{"compound": "TaAu2", "space_group": "I4/mmm", "method": "r2SCAN", "remark": "metallic, and in good metals electrons carry most of the heat", "electronic thermal conductivity by Wiedemann Franz at 300 K [W/(m K)]": 71, "bulk over shear modulus": 3.32, "longitudinal sound speed [km/s]": 3.74, "transverse sound speed [km/s]": 1.73, "mean sound speed [km/s]": 1.95, "Debye temperature [K]": 224, "minimum lattice thermal conductivity [W/(m K)]": 0.60}
{"compound": "ZrBe₅", "space_group": "P6/mmm", "method": "r2SCAN", "remark": "metallic, and in good metals electrons carry most of the heat", "electronic thermal conductivity by Wiedemann Franz at 300 K [W/(m K)]": 24, "bulk over shear modulus": 1.14, "longitudinal sound speed [km/s]": 8.79, "transverse sound speed [km/s]": 5.59, "mean sound speed [km/s]": 6.14, "Debye temperature [K]": 838, "minimum lattice thermal conductivity [W/(m K)]": 2.3}
{"compound": "Hf₄Ga₂CN", "space_group": "P-3m1", "method": "r2SCAN", "remark": "metallic, and in good metals electrons carry most of the heat", "electronic thermal conductivity by Wiedemann Franz at 300 K [W/(m K)]": 24, "bulk over shear modulus": 1.48, "longitudinal sound speed [km/s]": 5.11, "transverse sound speed [km/s]": 3.04, "mean sound speed [km/s]": 3.37, "Debye temperature [K]": 400, "minimum lattice thermal conductivity [W/(m K)]": 0.99}
{"compound": "WNiPt2", "space_group": "I4/mmm", "method": "r2SCAN", "remark": "metallic, and in good metals electrons carry most of the heat", "electronic thermal conductivity by Wiedemann Franz at 300 K [W/(m K)]": 33, "bulk over shear modulus": 2.42, "longitudinal sound speed [km/s]": 4.99, "transverse sound speed [km/s]": 2.58, "mean sound speed [km/s]": 2.89, "Debye temperature [K]": 356, "minimum lattice thermal conductivity [W/(m K)]": 0.97}